Formula	Symmetry	Case	Theory	Result
Li₂AlO(BO₃)	P2₁/c	at 300 kelvin	DFT (r2SCAN)	median MFP of heat-carrying phonons 52 nm; median heat-carrier speed 3.9 km s⁻¹; median phonon lifetime (heat-carrying modes) 12 ps
FeSe₂O₅	Pbcn	-	r2SCAN+U	average net Bader charge per Fe atom 1.56 e; average net Bader charge per Se atom 2.09 e; average net Bader charge per O atom -1.15 e